First-principles data

Within vdW-DF2, LiGaO2 [Pna21] is found to have a volume of the unit cell (16 atoms) of 184.2 Å³.
Within DFT-r2SCAN, ScZr2Rh3 [No. 123] is found to have a unit-cell volume (6 atoms) of 104.0 Å³.
MgCu2-type ErAl2 was studied in PBE+U (remark: doubtful), where its unit-cell volume (Z = 8) equals 478.8 Å³.
Within DFT-PBEsol, PbRuS4 [No. 65] is found to have a cell volume of 257.9 Å³ and a number of atoms in the cell of 12.
Within SevenNet-l3i5 (machine-learned potential), ordered CaZr0.5Ti0.5O3 [No. 12] is found to have a volume of the conventional unit cell (20 atoms) of 250.3 Å³.
ordered InCl0.5I0.5 [No. 38] was studied in DFT (LDA), where its cell volume (8 atoms) equals 239.6 Å³ and its volume per atom equals 29.95 Å³.
K3Fe5F15 [No. 55] was studied in r2SCAN+U+rVV10, where its unit cell volume equals 635.3 Å³, its number of formula units Z equals 2 and its volume per atom equals 13.81 Å³.
CaGa2O4 [No. 227] was studied in DFT-r2SCAN, where its cell volume (56 atoms) equals 655.8 Å³.
SrAl2HfO6 [No. 123] was studied in DFT-PBE, where its volume of the conventional unit cell equals 102.7 Å³ and its number of atoms in the cell equals 10.
Within vdW-DF-C09, TaWO4 [No. 119] is found to have a conventional cell volume (Z = 2) of 133.6 Å³ and a volume per atom of 11.14 Å³.
Li3Ni3FeO8 [No. 12] was studied in r2SCAN+U, where its cell volume V equals 271.8 Å³, its number of formula units Z equals 2 and its volume per atom equals 9.060 Å³.
Within r2SCAN+rVV10, LiBaSbS3 [Pbam] is found to have a unit cell volume of 1249 Å³, a number of atoms in the cell of 48 and a volume per atom of 26.03 Å³.